DFT-PBEsol predicts that the (100) surface of SiSn (Pmna) (4.2 Å film, hydrogen-capped) has an E_surf with the bulk solid and H2 molecules as reference states of 0.252 J m-2.